DFT results

| Crystal | Space group | Functional | Remark | Result |
|---|---|---|---|---|
| La2Co3RuGe4 | P-4m2 | DFT-PBEsol | - | unit cell volume 170.7 Å³; number of formula units Z 1 |
| LaPd4Zn | Cmmm | TM | - | cell volume V (12 atoms) 213.6 Å³ |
| Rh4Ir3P4 | P-6m2 | DFT (r2SCAN) | - | unit cell volume (Z = 1) 150.0 Å³ |
| BiSbSi2O7 | C2 | DFT (r2SCAN) | - | volume of the unit cell (22 atoms) 297.6 Å³ |
| Ac2NSeI | C2/m | DFT (r2SCAN) | - | unit cell volume (Z = 4) 640.7 Å³ |
| rock-salt MgS | Fm-3m | r2SCAN+rVV10 | - | volume of the conventional unit cell (Z = 4) 139.8 Å³ |
| Sb2TeSeBr2 | Pm | HSE06+D3 | - | volume of the conventional unit cell 191.9 Å³; number of atoms in the cell 6; volume per atom 31.98 Å³ |
| MnPd3 | Fm-3m | DFT (r2SCAN) | - | volume of the conventional unit cell (16 atoms) 241.9 Å³ |
| NaCaScF6 | P3 | PET-MAD-S 1.6 (machine-learned potential) | - | unit-cell volume 99.94 Å³; number of atoms in the cell 9 |
| C7H13CoN12 | P-1 | r2SCAN+rVV10 | - | volume of the unit cell (66 atoms) 608.5 Å³ |
| Ca2In | I4/mmm | rev-vdW-DF2 | - | unit cell volume 193.7 Å³; number of atoms in the cell 6; volume per atom 32.29 Å³ |
| Ba2HfFeO6 | Fm-3m | DFT-PBEsol | doubtful | conventional cell volume (Z = 4) 504.9 Å³; volume per atom 12.62 Å³ |